{"formula": "Fe2TaGe", "sg": "Fm-3m", "xc": "r2SCAN meta-GGA", "volume of the unit cell (Z = 4) [Å³]": 208.5, "volume per atom [Å³]": 13.03}
{"formula": "purple gold (AuAl₂)", "xc": "DFT-LDA", "unit-cell volume [Å³]": 212.0, "number of formula units Z": 4}